DFT results

r2SCAN+rVV10 gives Ba2N (dibarium nitride) [R-3m] (face: (1 0 4)) a (104) surface energy (lowest-energy termination) of 0.33 J m⁻² and a work function of the most stable (104) termination of 2.16 eV.